Simulation summary

Within GW (G0W0 from r2SCAN), monoclinic La2HfO5 (space group C2/c, #15) is found to have a VBM quasiparticle weight Z of 0.77 and a Z factor at the conduction band edge of 0.82. Within GW (G0W0 from HSE06), tetragonal CuIn2AsTe2 (space group I-4m2, #119) is found to have a VBM quasiparticle weight Z of 0.75 and a Z factor at the conduction band edge of 0.78. Within GW (G0W0 from HSE06), orthorhombic Cu2ZnSnSe2S2 (space group Fmm2, #42) is found to have a VBM quasiparticle weight Z of 0.75 and a Z factor at the conduction band edge of 0.79. Within GW (G0W0 from r2SCAN), monoclinic Cu2HgSiSeS3 (space group Cm, #8) is found to have a VBM quasiparticle weight Z of 0.70 and a Z factor at the conduction band edge of 0.76.